DFT results

[HSE06 hybrid DFT] vanadium oxide (V2O5) (Pnnm): unit-cell volume (28 atoms) = 439.9 Å³
[mBEEF] rubidium strontium tantalum oxide (RbSr2TaO5) (Immm): cell volume = 293.0 Å³, number of formula units Z = 2